{"formula": "Sr6Al4AsP7", "sg": "P1", "xc": "DFT (r2SCAN)", "reciprocal of the direction-averaged inverse hole effective mass [m_e]": 0.407, "largest normal-mode wavenumber at the simulation cell's Brillouin-zone center [cm⁻¹]": 407.6, "energy of mixing ΔE_mix (reference states: Sr₃Al₂P₄ and Sr₃Al₂As₄, both in space group C2/c) [meV per atom]": -3.099}
{"formula": "Ta₂C(0001) with a LaMg₃(111) overlayer", "xc": "r2SCAN+rVV10", "work of separation [J m⁻²]": 2.95, "minimum atom–atom distance between film and substrate [angstrom]": 2.89, "CPD [eV]": -1.38}
{"formula": "PbCoIrMn", "sg": "F4̄3m, #216", "case": "at 12 GPa", "xc": "HISS", "lowest zone-center optical phonon frequency (negative if imaginary) [cm⁻¹]": 161.3}
{"formula": "IrRu₃", "sg": "P6₃/mmc, #194", "xc": "DFT-LDA", "electronic DOS in a window of about ±0.4 eV centered on the Fermi energy [states/eV per atom]": 0.852}